According to r2SCAN with HSE06 band edges, TiN/CdSe(0001) (remark: this method failed a lab check: a barrier's change between two contacts on one III–V crystal; this method failed a lab check: a barrier's change between two nitrides or other such compounds on Si or Ge) has an electron injection barrier of -0.25 eV and a hole injection barrier of 1.66 eV.

At the r2SCAN+rVV10 with HSE06 band edges level, NaTaO3(001) (orthorhombic perovskite structure) with a Mo(110) overlayer shows an electron injection barrier of 0.173 eV.

According to r2SCAN with HSE06 band edges, Sc5Pb3/α-Ga2O3(0001) (remark: this method failed its lab check) has an electron injection barrier of -0.51 eV and a hole injection barrier of 5.13 eV.

According to r2SCAN with HSE06 band edges, Nb4N5/CdZnTe2(001) (remark: this method failed its lab check) has an electron injection barrier of 0.76 eV and a hole injection barrier of 0.72 eV.

According to r2SCAN+rVV10 with HSE06 band edges, TaNi3(010) (Pmmn) on an As2Se3(010) (P2_1/c) substrate (remark: this method failed a lab check: a barrier's change between two metals on one substrate) has an electron injection barrier of 1.03 eV and a hole injection barrier of 0.93 eV.

According to r2SCAN+rVV10 with HSE06 band edges, the Nb(110)–ML SnSe2 interface (remark: the sheet didn't stay whole; this method failed a lab check: a barrier's change between two contacts, against spectra) has an electron injection barrier of 0.634 eV and a hole injection barrier of 0.801 eV.

At the r2SCAN with HSE06 band edges level, Fe on CdS(0001) (remark: this method failed a lab check: a barrier's change between two contacts on one III–V crystal; this method failed a lab check: a barrier's change between two nitrides or other such compounds on Si or Ge) shows an electron injection barrier of 0.18 eV and a hole injection barrier of 1.99 eV.

At the r2SCAN with HSE06 band edges level, Yb/CdS(0001) (remark: this method failed a lab check: a barrier's change between two contacts on one III–V crystal; this method failed a lab check: a barrier's change between two nitrides or other such compounds on Si or Ge) shows an electron injection barrier of 0.06 eV and a hole injection barrier of 2.10 eV.

At the r2SCAN+rVV10 with HSE06 band edges level, Nb(110) (Im-3m) on a CaSnO3(001) (Pnma) substrate (remark: this method failed a lab check: a barrier's change between two metals on one substrate) shows an electron injection barrier of 0.0380 eV and a hole injection barrier of 4.17 eV.

At the r2SCAN with HSE06 band edges level, PtSi/InGaAs2(001) (remark: this method failed a lab check: a barrier's change between two contacts on one III–V crystal; this method failed a lab check: a barrier's change between two nitrides or other such compounds on Si or Ge) shows an electron injection barrier of 0.0617 eV and a hole injection barrier of 0.457 eV.

At the r2SCAN+rVV10 with HSE06 band edges level, LiF(001) (rock salt structure) with a Ni(111) overlayer shows an electron injection barrier of 6.44 eV.

According to r2SCAN+rVV10 with HSE06 band edges, I41/amd Zr9S2(001) on P213 RuSi(100) (remark: this method failed a lab check: a barrier's change between two metals on one substrate) has an electron injection barrier of 0.43 eV and a hole injection barrier of 0.27 eV.

According to r2SCAN with HSE06 band edges, ZrSi/Si(111) (remark: this method failed its lab check) has an electron injection barrier of 0.26 eV and a hole injection barrier of 0.85 eV.

According to r2SCAN+rVV10 with HSE06 band edges, SrMg(111) (Pm-3m) on a RbSmO2(0001) (R-3m) substrate (remark: this method failed a lab check: a barrier's change between two metals on one substrate; 4f levels left out) has an electron injection barrier of 4.15 eV and a hole injection barrier of 0.730 eV.

According to r2SCAN+rVV10 with HSE06 band edges, Im-3m Li(110) on P3221 SiO2(01-11) (remark: this method failed a lab check: a barrier's change between two metals on one substrate) has an electron injection barrier of 1.81 eV and a hole injection barrier of 6.06 eV.

At the r2SCAN+rVV10 with HSE06 band edges level, the W(110)–ML SnS interface (remark: the sheet didn't stay whole; this method failed a lab check: a barrier's change between two contacts, against spectra) shows an electron injection barrier of 0.752 eV and a hole injection barrier of 1.39 eV.